r²SCAN with HSE06 band edges gives the nitrogen self-interstitial (N_i) in β-gallium nitride (growth conditions most conducive to defect formation) a formation energy at the VBM for charge state +3 of 4.08 eV, a formation energy at the VBM for charge state +2 of 3.74 eV, a formation energy at the VBM for charge state +1 of 4.09 eV, a formation energy at the VBM for charge state 0 of 6.44 eV and a formation energy at the VBM for charge state -1 of 9.01 eV.
r²SCAN with HSE06 band edges predicts that interstitial Sn in SnB4O7 (Pmn21) (in the growth that favours it most) (remark: further charges may be stable) has a formation energy at the VBM for charge state +2 of 2.30 eV, a formation energy at the VBM for charge state +1 of 5.38 eV and a formation energy at the VBM for charge state 0 of 8.48 eV.
r²SCAN with HSE06 band edges gives a sulfur vacancy (V_S) in Ga5As3S3 (Pmm2) (1b (0 0.5 0.8), allowed μi giving the lowest defect E_form) a formation energy at the VBM for charge state 0 of 0.88 eV, a formation energy at the VBM for charge state -1 of 2.32 eV and a formation energy at the VBM for charge state -2 of 4.14 eV.
r²SCAN with HSE06 band edges predicts that an interstitial hydrogen atom (H_i) in chalcopyrite magnesium silicon arsenide (I-42d) (growth conditions most conducive to defect formation) has a formation energy at the VBM for charge state +1 of 0.79 eV and a formation energy at the VBM for charge state -1 of 2.89 eV.
r²SCAN with HSE06 band edges predicts that Ca on Mo's site in scheelite-type CaMoO4 (I41/a) (in the growth that favours it most) has a formation energy at the VBM for charge state +1 of 3.65 eV, a formation energy at the VBM for charge state 0 of 5.58 eV and a formation energy at the VBM for charge state -1 of 7.57 eV.
r²SCAN with HSE06 band edges predicts that the tin self-interstitial (Sn_i) in tin disulfide (SnS2) (Fd-3m) (growth conditions most conducive to defect formation) (remark: further charges may be stable) has a formation energy at the VBM for charge state +4 of -3.63 eV, a formation energy at the VBM for charge state +3 of -2.70 eV and a formation energy at the VBM for charge state +2 of -2.14 eV.
r²SCAN+rVV10 with HSE06 band edges predicts that the selenium self-interstitial (Se_i) in NaDySe2 (R-3m) (growth conditions most conducive to defect formation) (remark: further charges may be stable) has a formation energy at the VBM for charge state +2 of 1.25 eV, a formation energy at the VBM for charge state +1 of 1.59 eV, a formation energy at the VBM for charge state 0 of 1.90 eV and a formation energy at the VBM for charge state -2 of 6.98 eV.
r²SCAN with HSE06 band edges predicts that C on O's site in BaTa2O6 (P-31m) (in the growth that favours it most) (remark: further charges may be stable) has a formation energy at the VBM for charge state -2 of 11.18 eV.
r²SCAN+rVV10 with HSE06 band edges predicts that molybdenum-site manganese (Mn_Mo) in 2H-molybdenum sulfide selenide (P6_3mc) (growth conditions most conducive to defect formation) has a formation energy at the VBM for charge state +1 of 1.54 eV, a formation energy at the VBM for charge state 0 of 1.60 eV, a formation energy at the VBM for charge state -1 of 2.47 eV and a formation energy at the VBM for charge state -2 of 3.76 eV.
r²SCAN with HSE06 band edges gives Al on Ge's site in CdGeN2 (Pna21) (in equilibrium with the phases into which the crystal would decompose) (remark: further charges may be stable) a formation energy at the VBM for charge state +1 of 3.02 eV, a formation energy at the VBM for charge state 0 of 2.33 eV and a formation energy at the VBM for charge state -1 of 2.91 eV.
r²SCAN with HSE06 band edges gives oxygen-site nitrogen (N_O) in calcium oxalate (CaC2O4) (Pmna) (8i site, fractional coordinates 0.18, 0.05, 0.39, growth regime where this defect forms most readily) a formation energy at the VBM for charge state +1 of 0.67 eV, a formation energy at the VBM for charge state 0 of 3.27 eV and a formation energy at the VBM for charge state -1 of 6.33 eV.
r²SCAN with HSE06 band edges gives oxygen-site fluorine (F_O) in LiNbO3-type zinc metagermanate (R3c) (growth conditions most conducive to defect formation) (remark: further charges may be stable) a formation energy at the VBM for charge state +1 of -2.42 eV and a formation energy at the VBM for charge state 0 of 1.24 eV.
r²SCAN+rVV10 with HSE06 band edges predicts that antimony-site tin (Sn_Sb) in antimony phosphate (SbPO4) (P2_1/m) (growth conditions most conducive to defect formation) has a formation energy at the VBM for charge state 0 of 1.37 eV and a formation energy at the VBM for charge state -1 of 3.34 eV.
r²SCAN with HSE06 band edges predicts that Cd vacancy in Cd2B2O5 (P-1) (site 2i at 0.23 0.35 0.09, in the growth that favours it most) (remark: further charges may be stable) has a formation energy at the VBM for charge state +2 of 4.12 eV, a formation energy at the VBM for charge state 0 of 4.65 eV, a formation energy at the VBM for charge state -1 of 5.28 eV and a formation energy at the VBM for charge state -2 of 7.25 eV.
r²SCAN+rVV10 with HSE06 band edges gives a selenium vacancy (V_Se) in AgInP2Se6 (P-31c) (growth conditions most conducive to defect formation) (remark: further charges may be stable) a formation energy at the VBM for charge state 0 of 0.61 eV.
r²SCAN with HSE06 band edges predicts that an oxygen vacancy (V_O) in ordered In1.5Al0.5O3 (R-3) (Wyckoff site 18f, x = 0.02, y = 0.2, z = 0.4, optimal growth conditions for forming this defect) has a formation energy at the VBM for charge state +2 of -3.85 eV and a formation energy at the VBM for charge state 0 of 1.52 eV.
r²SCAN with HSE06 band edges predicts that a sulfur vacancy (V_S) in chalcopyrite copper indium sulfide (growth conditions most conducive to defect formation) has a formation energy at the VBM for charge state 0 of 1.03 eV and a formation energy at the VBM for charge state -1 of 2.64 eV.
r²SCAN with HSE06 band edges gives As vacancy in Mg3As2 (Ia-3) (site 8a at 0 0 0, in the growth that favours it most) a formation energy at the VBM for charge state +3 of -0.61 eV, a formation energy at the VBM for charge state +2 of -0.23 eV, a formation energy at the VBM for charge state +1 of 0.33 eV, a formation energy at the VBM for charge state 0 of 2.21 eV and a formation energy at the VBM for charge state -1 of 4.36 eV.
r²SCAN with HSE06 band edges predicts that a lanthanum vacancy (V_La) in KNaLaNbO5 (P4/nmm) (growth conditions most conducive to defect formation) has a formation energy at the VBM for charge state +2 of 3.97 eV, a formation energy at the VBM for charge state +1 of 4.81 eV, a formation energy at the VBM for charge state 0 of 5.77 eV, a formation energy at the VBM for charge state -2 of 8.43 eV and a formation energy at the VBM for charge state -3 of 10.46 eV.
r²SCAN with HSE06 band edges predicts that N on O's site in KMgP3O9 (P-6c2) (site 6k at 0.43 0.28 0.25, in the growth that favours it most) (remark: further charges may be stable) has a formation energy at the VBM for charge state 0 of 1.90 eV and a formation energy at the VBM for charge state -1 of 4.41 eV.
r²SCAN+rVV10 with HSE06 band edges predicts that a strontium vacancy (V_Sr) in Sr2ZnSbP (P2_1/m) (at (0.19, 0.25, 0.4), Wyckoff 2e, for the growth condition that minimizes the defect's E_f) (remark: further charges may be stable) has a formation energy at the VBM for charge state +2 of 3.28 eV, a formation energy at the VBM for charge state +1 of 3.32 eV, a formation energy at the VBM for charge state 0 of 3.05 eV and a formation energy at the VBM for charge state -2 of 3.22 eV.
r²SCAN with HSE06 band edges predicts that calcium-site lanthanum (La_Ca) in ordered Sr0.25Ca0.75O (Pm-3m) (growth conditions most conducive to defect formation) (remark: further charges may be stable) has a formation energy at the VBM for charge state +1 of -3.74 eV.
r²SCAN with HSE06 band edges gives N on S's site in Dy2OS2 (P21/c) (site 4e at 0.42 0.22 0.47, in the growth that favours it most) a formation energy at the VBM for charge state 0 of 2.60 eV and a formation energy at the VBM for charge state -1 of 3.67 eV.
r²SCAN+rVV10 with HSE06 band edges gives a carbon vacancy (V_C) in C3H4BN2Cl3 (P-1) (Wyckoff 2i, x = 0.3, y = 0.74, z = 0.8, at equilibrium with the decomposition phases) a formation energy at the VBM for charge state 0 of 1.30 eV, a formation energy at the VBM for charge state -1 of 4.81 eV and a formation energy at the VBM for charge state -2 of 10.18 eV.